crystal; space group; theory; result
rhombohedral Ba₁₂Ho₇AlO₂₄; R3̄; HSE06 hybrid DFT; unit cell volume (hexagonal axes, 132 atoms) 2269 Å³
trigonal Ti₂MoFe₆; P3̄m1; r2SCAN meta-GGA; "volume of the conventional unit cell (Z = 1) 115.8 Å³; volume per atom 12.87 Å³"
cubic K₂NbAsO₆; Fm3̄m; DFT (PBEsol); unit-cell volume (40 atoms) 457.0 Å³
SrCaLa4C2Sn2; I4/mmm; r2SCAN meta-GGA; "cell volume V 563.6 Å³; number of formula units Z 2; volume per atom 28.18 Å³"
cubic LaNiBi; F4̄3m; r²SCAN+rVV10; "unit-cell volume 297.0 Å³; number of formula units Z 4"
orthorhombic Ge₃SiO₈; Immm; DFT-LDA; volume of the unit cell (24 atoms) 211.6 Å³
PtB; I41/amd; optB88-vdW; "unit-cell volume (Z = 8) 180.1 Å³; volume per atom 11.26 Å³"
cubic Ta₄GeC₃; P4̄3m; PET-MAD-S 1.6 (machine-learned potential); cell volume (Z = 1) 130.5 Å³
kesterite-type Cu₂NiGeS₄; -; r²SCAN+rVV10; "unit cell volume 277.4 Å³; number of formula units Z 2"
monoclinic NaFe₂O₄; P2/m; r2SCAN meta-GGA; "conventional cell volume 80.43 Å³; number of formula units Z 1"
hexagonal SrAg₃Ga₂; P6/mmm; PET-OMAD-S (machine-learned potential); cell volume (Z = 1) 120.4 Å³
wolframite-type manganese molybdate; -; MS-PBEl; "conventional cell volume (12 atoms) 138.8 Å³; volume per atom 11.56 Å³"
SrRu2O6; P-31m; SevenNet-l3i5 (machine-learned potential); "unit cell volume 126.5 Å³; number of formula units Z 1; volume per atom 14.06 Å³"
monoclinic WSSe; Pm; rVV10; "unit-cell volume 119.9 Å³; number of formula units Z 2"
zircon-type ScVO4; I41/amd; vdW-DF3-opt2; "unit cell volume 282.5 Å³; number of atoms in the cell 24"
monoclinic Cu₂In₂S₃O; Cm; DFT (PBEsol); "cell volume 318.2 Å³; number of formula units Z 2"
NaCaErF6; P3; r2SCAN meta-GGA; "conventional cell volume 106.8 Å³; number of atoms in the cell 9"
orthorhombic Bi₅As₄Te; Immm; DFT (PBEsol); "conventional cell volume 551.5 Å³; number of formula units Z 2; volume per atom 27.57 Å³"
delta′-Ti2N; I41/amd; PET-OMAD-S (machine-learned potential); unit cell volume (Z = 4) 147.9 Å³
BeZn2SSe2; Imm2; r2SCAN meta-GGA; volume of the unit cell (12 atoms) 237.1 Å³
orthorhombic Cs₂LiLa(BO₃)₂; Pbcm; r2SCAN meta-GGA; "unit cell volume 765.6 Å³; number of formula units Z 4"
tetragonal ZrNbC₂; P4/mmm; MACE-MPA-0 (machine-learned potential); "volume of the conventional unit cell 48.92 Å³; number of atoms in the cell 4"
trigonal MgCd₂S₂Te; P3m1; PET-MAD-S 1.6 (machine-learned potential); "unit cell volume 165.2 Å³; number of formula units Z 1"
monoclinic HfZr₃O₈; Pm; MACE-MPA-0 (machine-learned potential); "unit cell volume 148.1 Å³; number of formula units Z 1; volume per atom 12.34 Å³"